## SrAl2Te2Se2 [Cccm]
r²SCAN+rVV10 results
isochoric heat capacity (50 K): 70.0 J/(mol K)
isochoric heat capacity (100 K): 114.8 J/(mol K)
isochoric heat capacity (200 K): 150.5 J/(mol K)
isochoric heat capacity (298 K): 162.4 J/(mol K)
isochoric heat capacity (600 K): 171.5 J/(mol K)
isochoric heat capacity (1000 K): 173.6 J/(mol K)

## HfTiSi [No. 129]
PBEsol+DMFT results
electronic heat capacity coefficient γ: 7.404 mJ/(mol K²)

## Co5CuGa4(110) slab [No. 123], thickness t = 4.0 Å
PBEsol+DMFT results
electronic heat capacity coefficient γ: 162.9 mJ/(mol K²)

## BaAu2Al2 [C2/c]
r2SCAN meta-GGA results
energy above hull: 0.0 meV/atom
cohesive energy: 3.90 eV/atom
states at Fermi level: 0.36 per eV per atom
unenhanced Sommerfeld coefficient: 4.20 mJ/(mol K²)
density: 7.83 g/cm³
formation energy with spin-orbit coupling: -0.717 eV/atom

## Nb2FeCo9 [No. 123]
r2SCAN meta-GGA results
energy above hull: 84 meV/atom
cohesive energy: 5.00 eV/atom
states at Fermi level: 0.47 per eV per atom
unenhanced Sommerfeld coefficient: 13.2 mJ/(mol K²)
density: 9.14 g/cm³

## Nb [Im-3m]
r2SCAN meta-GGA results
energy above hull: 0.0 meV/atom
cohesive energy: 6.43 eV/atom
states at Fermi level: 1.42 per eV per atom
unenhanced Sommerfeld coefficient: 3.34 mJ/(mol K²)
density: 8.57 g/cm³
lab value: cohesive energy 725.9 kJ/mol, or 7.523 eV per atom (enthalpy of atomization at 298 K), Sommerfeld coefficient 7.79 mJ/(mol K²) (bcc), density 8.57 g/cm³ (at STP)

## Ti7TaC8 [No. 225]
r2SCAN meta-GGA results
vibrational entropy (50 K): 5 J/(mol K)
vibrational entropy (100 K): 30 J/(mol K)
vibrational entropy (200 K): 118 J/(mol K)
vibrational entropy (298 K): 213 J/(mol K)
vibrational entropy (600 K): 438 J/(mol K)
vibrational entropy (1000 K): 630 J/(mol K)

## Y3Sc4Rh4 [No. 71]
r2SCAN meta-GGA results
energy above hull: 73 meV/atom
cohesive energy: 5.28 eV/atom
states at Fermi level: 0.67 per eV per atom
unenhanced Sommerfeld coefficient: 17.4 mJ/(mol K²)
density: 6.05 g/cm³

## La2MgNi2 [No. 127]
r2SCAN meta-GGA results
energy above hull: 0.0 meV/atom
cohesive energy: 4.02 eV/atom
states at Fermi level: 0.71 per eV per atom
unenhanced Sommerfeld coefficient: 8.35 mJ/(mol K²)
density: 6.15 g/cm³

## Co2TaTe6 [C2/m]
r²SCAN+rVV10 results
energy above hull: 44 meV/atom
cohesive energy: 3.93 eV/atom
states at Fermi level: 0.22 per eV per atom
unenhanced Sommerfeld coefficient: 4.59 mJ/(mol K²)
density: 7.79 g/cm³
formation energy with spin-orbit coupling: -0.226 eV/atom

## RhS4 [No. 14]
r²SCAN+rVV10 results
energy above hull: 84 meV/atom
cohesive energy: 3.93 eV/atom
states at Fermi level: 0.57 per eV per atom
unenhanced Sommerfeld coefficient: 6.65 mJ/(mol K²)
density: 4.01 g/cm³

## MgHf4S8 [No. 12]
r2SCAN meta-GGA results
energy above hull: 11 meV/atom
cohesive energy: 5.67 eV/atom
states at Fermi level: 0.33 per eV per atom
unenhanced Sommerfeld coefficient: 10.1 mJ/(mol K²)
density: 5.93 g/cm³
formation energy with spin-orbit coupling: -1.757 eV/atom

## Ba2AgSb [Fm-3m]
r²SCAN+rVV10 results
vibrational entropy (50 K): 53.2 J/(mol K)
vibrational entropy (100 K): 110.4 J/(mol K)
vibrational entropy (200 K): 176.0 J/(mol K)
vibrational entropy (298 K): 215.2 J/(mol K)
vibrational entropy (600 K): 284.8 J/(mol K)
vibrational entropy (1000 K): 335.6 J/(mol K)

## TaAl [No. 187]
r2SCAN meta-GGA results
entropy at 298.15 K: 59.66 J/(mol K)

## Bi6MnTe10 [R-3m]
r²SCAN+rVV10 results
isochoric heat capacity (50 K): 264 J/(mol K)
isochoric heat capacity (100 K): 371 J/(mol K)
isochoric heat capacity (200 K): 410 J/(mol K)
isochoric heat capacity (298 K): 418 J/(mol K)
isochoric heat capacity (600 K): 422 J/(mol K)
isochoric heat capacity (1000 K): 423 J/(mol K)

## SrCa3Au2 [Pmc21]
r2SCAN meta-GGA results
energy above hull: 11 meV/atom
cohesive energy: 3.11 eV/atom
states at Fermi level: 0.73 per eV per atom
unenhanced Sommerfeld coefficient: 10.38 mJ/(mol K²)
density: 5.53 g/cm³
formation energy with spin-orbit coupling: -0.640 eV/atom